{"formula": "Ni4AuZn3", "sg": "Pmma, orthorhombic", "xc": "DFT-r2SCAN", "volume-normalised absorption cross-section of a small spherical particle in water over 400–700 nm [μm²/μm³]": 20, "volume-normalised absorption cross-section of a small spherical particle in water over 700–1350 nm [μm²/μm³]": 5.0}